r2SCAN+U predicts that RbSrUCl6 (space group P-31c, No. 163) has an energy above hull of 51 meV/atom and a density of 3.13 g/cm³.
r2SCAN+rVV10 gives Fr2NbAt6 (space group I4/mmm, No. 139) a volume of 46.1 Å³/atom.
DFT-HSE06 predicts that C12H36AlCl3O6S6 (space group R-3, No. 148) has a theoretical least direct gap of 5.48 eV and a theoretical band gap with spin-orbit coupling of 5.44 eV.
mBJ predicts that CsSbS2 (space group P21/c) (on the r2SCAN+rVV10 structure) has a theoretical band gap of 2.39 eV.
DFT-PBEsol gives Pt4SiGe3 (space group Cm, No. 8) a formation energy of -0.37 eV/atom.
HSE06 + spin-orbit coupling gives CB electrons in Li(H2SeO3)(HSeO3) (space group Pc, No. 7) a Seebeck coefficient at 900 K (doping 1e+18 per cm³) of -753 μV/K, a Seebeck coefficient at 900 K (doping 1e+19 per cm³) of -555 μV/K, a Seebeck coefficient at 900 K (doping 1e+20 per cm³) of -358 μV/K and a Seebeck coefficient at 900 K (doping 1e+21 per cm³) of -166 μV/K.
DFT-r2SCAN predicts that Ca3Hf2NbN6 (space group C2/m, No. 12) has a resistivity times mean free path along worst axis of 26.1 ×10⁻¹⁶ Ω m².
DFT-r2SCAN predicts that CsRbGeCl4 (space group I4mm, No. 107) (+2% uniaxial strain along [110], other dimensions held) has a lowest optical phonon at the zone centre (negative if imaginary) of -129.6 cm⁻¹.